Rh3Bi2Se2 (C2/m) by r²SCAN -> formation energy -0.4 eV per atom
Al3CoY2 (P6_3/mmc) by r²SCAN -> formation energy -0.5 eV per atom
Mo2Mn21C6 (Fm-3m) by r²SCAN -> formation energy 0.0 eV per atom
Pb15NiS32 (C2) by HSE -> formation energy -0.3 eV per atom
KAgO (I4/mmm) by HSE -> formation energy -0.8 eV per atom
Mg5P2Te2 (P-3m1) by r2SCAN+rVV10 -> formation energy -0.9 eV per atom
RhCo2Cl8 (C2/m) by r2SCAN+U+rVV10 -> formation energy -0.8 eV per atom
HgCuAgSiSe4 (Pc) by r2SCAN+rVV10 -> formation energy -0.3 eV per atom
Ag2CuSn2 (I4/mmm) by r²SCAN -> formation energy 0.2 eV per atom
Al2Co3 (R-3m) by HSE (remark: doubtful) -> formation energy -0.3 eV per atom
ordered SrSn0.5Ge0.5Te2 (P2/m) by r2SCAN+rVV10 -> formation energy -1.0 eV per atom
LaGeP2 (P1) by r2SCAN+rVV10 -> formation energy -0.9 eV per atom
Ir3Ru (P-6m2) by SevenNet-0 (machine-learned potential) -> formation energy 0.0 eV per atom
CuSr2H6 (P-3m1) by HSE (remark: doubtful: it includes the strain energy of another functional's geometry) -> formation energy -0.3 eV per atom
ordered AlP0.4As0.6 (R3m) by r2SCAN+rVV10 -> formation energy -0.7 eV per atom
Ge2OF5 (C2/m) by r²SCAN -> formation energy -2.4 eV per atom
Pa8Ce (I4/mmm) by r²SCAN -> formation energy 0.0 eV per atom
Bi3Pd12Sb (P4/mmm) by r²SCAN -> formation energy -0.2 eV per atom
RhCoSr2O6 (C2/m) by r2SCAN+U -> formation energy -2.0 eV per atom
Al8Au4SrSi (P4mm) by r²SCAN -> formation energy -0.5 eV per atom
ordered Ba0.5Ca0.5Y2O4 (F-43m) by DFT-LDA (remark: doubtful: it includes the strain energy of another functional's geometry) -> formation energy -3.7 eV per atom
Fe8Si (I4/mmm) by r²SCAN -> formation energy 0.0 eV per atom
Bi2RhSr (Cmcm) by r2SCAN+rVV10 -> formation energy -0.6 eV per atom
GeTeSe (Cc) by r2SCAN+rVV10 -> formation energy -0.2 eV per atom